Computed values

- amorphous Ta₀.₇₄Te₀.₂₆O₂.₃₇: r2SCAN+rVV10 (remark: a learned potential made the glass) Born effective charge averaged over O atoms -2.46 e, Born effective charge averaged over Ta atoms 6.36 e, Born effective charge averaged over Te atoms 4.38 e
- CsYZnTe3 (Cmcm): r2SCAN+rVV10 electron density-of-states effective mass 1.2 mₑ, conduction band effective density of states Nc at room temperature 3.1e+19 cm⁻³, CB1–CB2 separation 0.21 eV, hole effective mass mp* 0.46 mₑ, density of states effective mass of holes 0.75 mₑ, effective density of states in the valence band at room temperature 1.6e+19 cm⁻³
- C₆H₃Cl₂OTl (P2₁/c): r2SCAN+rVV10 elastic tensor component C46 0.3 GPa
- Y₃Ni₂Ga₇ (Cmmm): r2SCAN+DMFT at 600 K with a fixed double counting, paramagnetic band gap of the paramagnetic state from DMFT 0.0 eV, effective mass enhancement from dynamical mean-field theory 1.07, γ_DMFT per f.u. 13.2 mJ/(mol K²), maximum root-mean-square z component of the instantaneous local moment in DMFT 1.00 Bohr magnetons, largest long-lived local moment along one axis in paramagnetic DMFT 0.04 Bohr magnetons
- Ni₂Rh₂Zn (C2/m): DFT (r2SCAN) Ni 3d PDOS at EF (states/eV/Ni atom) 0.80, Rh 4d PDOS at EF (states/eV/Rh atom) 1.05, Zn 3d PDOS at EF (states/eV/Zn atom) 0.023
- Fe2CoZn (P4/mmm): DFT (r2SCAN) optical reflectivity R at 450 nm 57 %, optical reflectivity R at 550 nm 62 %, optical reflectivity R at 633 nm 66 %, optical reflectivity R at 650 nm 67 %
- RbCaF₃(110) (Pm3̄m)/Ge(110) (Fd3̄m) heterointerface, lattice match 2: r2SCAN+rVV10 with HSE06 band edges VBO (film − the substrate) -6.25 eV, CBO (film − the substrate) 1.80 eV
- Ti₅Si₄ (P4₁2₁2), temperature: 1600: PET-MAD difference between the highest and lowest coefficients of linear thermal expansion along the lattice axes over 300–1600 K, from molecular dynamics with a universal machine-learning interatomic potential 0.6 10⁻⁶/K
- W₃Mo₄ (I4/mmm): DFT (r2SCAN) B0 292 GPa
- Cd2Al2SiGeO8F2 (C2): DFT (r2SCAN) shear sound speed (polycrystalline) 3.599 km s⁻¹, θD^el 539.2 K
- HfTiMoCu (P4mm): DFT (r2SCAN) elastic tensor component C11 230 GPa, elastic tensor component C12 129 GPa, elastic tensor component C13 102 GPa, elastic tensor component C33 204 GPa, elastic tensor component C44 41.9 GPa, elastic tensor component C66 42.3 GPa
- n = 3 Ruddlesden-Popper Ca₄Ti₃O₁₀: DFT (r2SCAN) Ca RMS displacement per axis at 298 K 0.085 Å, Ti RMS displacement per axis at 298 K 0.068 Å, O RMS displacement per axis at 298 K 0.082 Å
- La₄Cu₂Au₅ (P2/m): DFT (r2SCAN) modulus of rigidity (G) 15.9 GPa, Young's modulus 44.4 GPa, Poisson's ratio 0.40, calculated density 10.4 g/cm^3, bulk modulus of elasticity 74.6 GPa, universal anisotropy index A^U 0.79
- Ti₄GePN₂ (P6̄m2): DFT (r2SCAN) modulus of rigidity (G) 114 GPa, Young's modulus 285 GPa, Poisson's ratio 0.25, calculated density 5.38 g/cm^3, bulk modulus of elasticity 189 GPa, universal anisotropy index A^U 0.34
- thortveitite-type cadmium pyrovanadate: DFT (r2SCAN) formation energy relative to the convex hull 0.0 meV/atom, E_coh 5.02 eV atom⁻¹, calculated density 4.71 g/cm^3
- CeSbN (P4/nmm): DFT (r2SCAN) real part of the dielectric function at 633 nm 2.4, optical dielectric constant (imaginary part, 633 nm) 19
- Ba₂YScO₅ (Cmc2₁): DFT (r2SCAN) electron Fröhlich coupling constant 2.71, polaron binding energy E_pol (electron) 165 meV, electron-polaron mass m_pol 1.3 mₑ, hole–LO-phonon Fröhlich coupling αh 7.03, effective LO phonon energy ħω_LO 58 meV
- NbMo₂Te₆ (C2/m): r2SCAN+rVV10 niobium 4d occupation number per atom 4.2, band center ε_4d − EF of occupied Nb states -2.99 eV, molybdenum 4d occupation number per atom 5.4, band center ε_4d − EF of occupied Mo states -2.60 eV, tellurium 5s occupation number per atom 1.8, band center ε_5s − EF of occupied Te states -11.65 eV
- Cs₂CaP₂O₆ (R3̄m): r2SCAN + SOC r2SCAN Eg w/ SOC 5.71 eV
- Ca₂(BO₃)Cl (P2₁/c), 600 K: DFT (r2SCAN) frequency ω at which the normalized cumulative κL reaches 50% 67 cm-1, frequency ω at which the normalized cumulative κL reaches 90% 187 cm-1
- Ba₂PI (R3̄m): hybrid DFT (HSE06) average volume per atom 40.7 A^3/atom
- Sc2Ni2Rh4P (I4/mmm): DFT (r2SCAN) ρ × λ (worst axis) 21.8 ×10⁻¹⁶ Ω m², current spin polarisation P -13 %
- baddeleyite (zirconium oxide), defect pair of Zr-site Si and Zr-site Sc: DFT (r2SCAN) (remark: some electrons of Sc_Zr–Si_Zr(-2) may be the host's own; some electrons of Sc_Zr–Si_Zr(-3) may be the host's own) E(2−/3−) - E_VBM 4.44 eV
- TaV₂CN₂ (Cm): DFT-PBEsol lowest ω_opt(Γ) (< 0 if imaginary) 215.9 cm-1, electron-phonon coupling strength λ 0.375, 300 K electron mean free path 3.800 nm